Computed values

trigonal Mo₃S₄Se₂ [P3m1, #156], in the Zr₃S₄Se₂ lattice | rVV10 (remark: without LO-TO splitting) | highest optical phonon frequency at Γ: 276 cm^-1
tetragonal Ag₅Al [P4/mmm, #123], neutral Vac_Ag defect (site 3 of 3), supercell of 24 atoms | mBEEF | electronic DOS in a window of about ±0.4 eV centered on the Fermi energy: 0.288 states/eV per atom
MnSb2O4 [P42/mbc], at 300 K | r²SCAN+U | a-axis κph within one 100 nm crystallite: 1.9 W/m·K | lattice thermal conductivity κL of an individual 100 nm crystallite along the b axis: 1.9 W/m·K | single-grain lattice thermal conductivity κl (c axis, 100 nm grain): 2.8 W/m·K
shandite-type Ni3Pb2Se2 [R-3m] | r2SCAN meta-GGA | g(EF): 0.48 per eV per atom